DFT results

Task: estimate the HSE06+BSE result for Ar [P63/mmc, hexagonal] (at 3 GPa).
Answer: binding energy E_bind of the lowest momentum-direct exciton 1.599 eV, optical gap (lowest bright exciton) 9.144 eV and index of refraction n at a wavelength of 589 nm accounting for electron-hole attraction 1.503
Experiment gives Ar (solid, Fm-3m) at ambient pressure an exciton binding energy of 2.1 eV (single crystal, n=1 Frenkel exciton) and a refractive index of 1.291 (at 589 nm, 20 K).

Q: What does r²SCAN give for HfZrPdZn [P4mm, tetragonal]?
A: The Zr spin moment magnitude (with SOC) is 0.20 Bohr magnetons.

Q: What does r²SCAN give for Al_Si substitutional impurity at the NiSi2(001)∥Si(001) interface (0.84×10¹⁴ per cm²) (remark: an idealized interface; this method failed its lab check)?
A: The Δφ_Bn, doped minus clean interface is 0.02 eV.

Q: What does r²SCAN+U+rVV10 give for Tl3MnCl7 [P4/mbm, tetragonal]?
A: The convex hull distance ΔE_hull is 103 meV per atom, the calculated density is 5.21 g/cm³ and the SOC-corrected formation energy is -1.052 eV/atom.

Q: What does HSE give for the point defect V(O) in amorphous Al42.86O42.86N14.29 (mean over sites, Fermi level at the valence band's top, against O2 molecules) (remark: this method failed its lab check in oxides; a learned potential made the glass)?
A: The formation energy for q = +2 is 0.03 eV, the formation energy for q = +1 is 3.45 eV, the formation energy for q = 0 is 5.99 eV, the formation energy for q = -1 is 10.71 eV and the formation energy for q = -2 is 15.31 eV.

Q: What does r²SCAN + spin-orbit coupling give for Ni8Rh2Ge [C2/m, monoclinic]?
A: The spin magnetization is 0.56 T.

Q: What does r²SCAN + spin-orbit coupling give for electrons in C2H4N8O2Rb2 [P21/c] (remark: The electrons are so heavy that they may hop rather than move in bands, which the calculation assumes)?
A: The Seebeck coefficient (1e+18 cm⁻³ doping, 600 K) is -747 μV/K, the Seebeck coefficient (1e+19 cm⁻³ doping, 600 K) is -549 μV/K, the Seebeck coefficient (1e+20 cm⁻³ doping, 600 K) is -350 μV/K and the Seebeck coefficient (1e+21 cm⁻³ doping, 600 K) is -148 μV/K.

Task: estimate the GGA-PBEsol result for Na2TlPS4 [I-42m, tetragonal].
Answer: theoretical lowest direct bandgap 2.666 eV